Within PBEsol+DMFT, Ti2TaVN2 [P4mm] (-1% biaxial strain in the (100) plane) is found to have a linear specific heat coefficient γ of 9.462 mJ/(mol K²).
Hf4WMn5 intermetallic [P4/mmm, no. 123] was studied in PBEsol+DMFT, where its linear specific heat coefficient γ equals 31.88 mJ/(mol K²).
Within PBEsol+DMFT, ScTi5Zn7 intermetallic [R3m, no. 160] is found to have a linear specific heat coefficient γ of 56.28 mJ/(mol K²).
The (101) surface of Co2Cu2Al intermetallic [I4/mmm, no. 139] (8.2 Å thick) was studied in PBEsol+DMFT, where its linear specific heat coefficient γ equals 52.95 mJ/(mol K²).
NbNi2 [Fmmm] was studied in PBEsol+DMFT, where its linear specific heat coefficient γ equals 4.680 mJ/(mol K²).
Co3Au3Sn2 [P-4m2] was studied in PBEsol+DMFT, where its linear specific heat coefficient γ equals 18.792 mJ/(mol K²).
YReFe4 [F-43m] was studied in PBEsol+DMFT, where its linear specific heat coefficient γ equals 103.20 mJ/(mol K²).
TiVW2 [P4/mmm] was studied in PBEsol+DMFT, where its linear specific heat coefficient γ equals 13.696 mJ/(mol K²).
Within PBEsol+DMFT, SrRhGa [P4/nmm] is found to have a linear specific heat coefficient γ of 2.049 mJ/(mol K²).
BaRuAs (barium ruthenium arsenide) [P4/nmm, no. 129] (-2% (001) biaxial strain) was studied in PBEsol+DMFT, where its linear specific heat coefficient γ equals 6.078 mJ/(mol K²).
La3Fe2Ge4 [C2/m] (+1.2% shear strain between [100] and [010]) was studied in PBEsol+DMFT, where its linear specific heat coefficient γ equals 25.821 mJ/(mol K²).
infinite-layer SrCuO2 [P4/mmm, no. 123] (-3.6% equibiaxial strain in (100), other strain components zero) was studied in PBEsol+DMFT, where its linear specific heat coefficient γ equals 2.812 mJ/(mol K²).
L12 TiCo3 ([111] axis strained uniaxially by +1.6%) was studied in PBEsol+DMFT, where its linear specific heat coefficient γ equals 23.528 mJ/(mol K²).
Within PBEsol+DMFT, Ru2NiAl2 intermetallic [I4mm, no. 107] ([001] axis strained uniaxially by +2.4%) is found to have a linear specific heat coefficient γ of 14.715 mJ/(mol K²).
Ni3Ga [Pm-3m] was studied in PBEsol+DMFT, where its linear specific heat coefficient γ equals 23.488 mJ/(mol K²). When Ni3Ga (Pm-3m) is measured, the Sommerfeld coefficient is 24 mJ/(mol K²) (Cu3Au type).
Within PBEsol+DMFT, NiLi3 intermetallic [P4/mmm, no. 123] is found to have a linear specific heat coefficient γ of 8.444 mJ/(mol K²).
Within PBEsol+DMFT, W2MoCrN4 (tungsten molybdenum chromium nitride) [P-6m2, no. 187] is found to have a linear specific heat coefficient γ of 15.320 mJ/(mol K²).
Nb2Co7 intermetallic [C2/m, no. 12] (10 GPa) was studied in PBEsol+DMFT, where its linear specific heat coefficient γ equals 51.075 mJ/(mol K²).
Within PBEsol+DMFT, Ti4GaC2S [P-6m2, no. 187] is found to have a linear specific heat coefficient γ of 6.064 mJ/(mol K²).
Within PBEsol+DMFT, V3S3SeTe2 [Cm, no. 8] is found to have a linear specific heat coefficient γ of 43.623 mJ/(mol K²).
Within PBEsol+DMFT, TiCo2Pt intermetallic [P4/mmm, no. 123] (-1.5% (001) biaxial strain) is found to have a linear specific heat coefficient γ of 16.624 mJ/(mol K²).
Within PBEsol+DMFT, Nb2Pd3 intermetallic [Fmmm, no. 69] is found to have a linear specific heat coefficient γ of 8.220 mJ/(mol K²).
Within PBEsol+DMFT, TaWCo6 intermetallic [Pmm2, no. 25] (-2% (001) biaxial strain) is found to have a linear specific heat coefficient γ of 43.792 mJ/(mol K²).
Within PBEsol+DMFT, Rh3Al intermetallic [P4/mbm, no. 127] is found to have a linear specific heat coefficient γ of 7.848 mJ/(mol K²).